{"formula": "Cd4S2TeSe", "sg": "I-4m2", "xc": "PBEsol", "volume of the unit cell [Å³]": 355.5, "number of formula units Z": 2}
{"formula": "NiFeScP2", "sg": "I-4m2", "xc": "r2SCAN", "cell volume V [Å³]": 129.7, "number of atoms in the cell": 10}
{"formula": "Ni2Sc3Si4", "sg": "C2/m", "xc": "PBEsol", "cell volume [Å³]": 273.3, "number of formula units Z": 2}
{"formula": "Mg2TiSiN4", "sg": "Pm", "xc": "PBEsol", "cell volume [Å³]": 91.69, "number of formula units Z": 1}
{"formula": "NbK2FrO4", "sg": "I-42m", "xc": "vdW-DF-cx", "cell volume V (Z = 2) [Å³]": 349.6}
{"formula": "TiZr2C3", "sg": "I4/mmm", "xc": "PET-MAD-S 1.6 (machine-learned potential)", "cell volume V [Å³]": 147.2, "number of atoms in the cell": 12, "volume per atom [Å³]": 12.27}
{"formula": "yttrium sesquiselenide", "sg": "R-3c", "xc": "r2SCAN", "unit cell volume (hexagonal axes) [Å³]": 865.6, "number of formula units Z": 6}
{"formula": "PtCoGeSi", "sg": "P4mm", "xc": "r2SCAN", "unit cell volume (4 atoms) [Å³]": 54.32}